r2SCAN+rVV10 predicts that Cs2SrCu2Cl6 [C2/m] has an electron effective mass for density of states calculations of 0.47 m0, an effective conduction band density of states (300 K) of 8.2e+18 per cm³, an energy separation to the next conduction band of 0.85 eV, a hole effective mass of 7.2 m0, a density of states effective mass of holes of 7.7 m0 and a valence-band effective DOS at room temperature of 5.3e+20 per cm³. r2SCAN+rVV10 predicts that monoclinic HfO2(10-1) with a cubic NiAl(110) overlayer (remark: this method failed a lab check: work of separation) has a work of separation per unit area of 1.50 J m⁻².